DFT results

When Ta4SiCN2 (Pmm2, no. 25) is calculated with hybrid DFT (HSE06), the unit-cell volume (8 atoms) is 98.75 Å³ and the volume per atom is 12.34 Å³.